Calculated properties

| formula | symmetry | functional | result |
|---|---|---|---|
| zinc-blende ZnPo | - | DFT-PBEsol | conventional cell volume (8 atoms) 247.9 Å³ |
| AuAg₂ | No. 63 | r²SCAN+rVV10 | cell volume (12 atoms) 204.7 Å³ |
| AlY₂ScO₆ | No. 146 | DFT-PBE | unit-cell volume (hexagonal axes) 370.6 Å³; number of formula units Z 3 |
| Cd₆TeS₃Se₂ | No. 8 | DFT-PBE | unit cell volume (24 atoms) 691.4 Å³ |
| TaHfLuO₆ | No. 8 | DFT-r2SCAN | volume of the conventional unit cell 209.0 Å³; number of formula units Z 2 |
| Ge₂Se₃ | No. 166 | vdW-DF3-opt2 | cell volume V (hexagonal axes) 332.1 Å³; number of formula units Z 3 |
| orthorhombic barium titanate | - | revPBE | volume of the conventional unit cell 138.8 Å³; number of formula units Z 2 |
| Sn₄Au₃PtLa₂ | No. 115 | DFT-r2SCAN | unit cell volume (Z = 1) 241.3 Å³; volume per atom 24.13 Å³ |
| Al₂GaInS₆ | No. 146 | DFT-PBEsol | unit cell volume (hexagonal axes) 553.6 Å³; number of atoms in the cell 30 |
| In2AlGa3Sb6 | P1 | DFT-r2SCAN | conventional cell volume 371.1 Å³; number of formula units Z 1 |
| Ge₂SiC | No. 115 | DFT (LDA) | unit-cell volume 64.08 Å³; number of formula units Z 1 |
| ordered Hf₀.₅Zr₀.₅O₂ | No. 7 | DFT-PBE | unit cell volume 137.0 Å³; number of atoms in the cell 12; volume per atom 11.42 Å³ |
| V₆Mg₇CaO₁₄ | No. 148 | r²SCAN+U | conventional cell volume (hexagonal axes) 831.6 Å³; number of atoms in the cell 84 |
| Al2B4As3PSb2 | Cm | DFT-r2SCAN | volume of the unit cell 429.5 Å³; number of formula units Z 2 |
| Cd₂RbCsAs₂ | No. 99 | DFT-PBEsol | unit cell volume 178.6 Å³; number of atoms in the cell 6; volume per atom 29.76 Å³ |
| Al₂Ga₂NSb₃ | No. 115 | DFT-PBEsol | unit cell volume (8 atoms) 189.5 Å³ |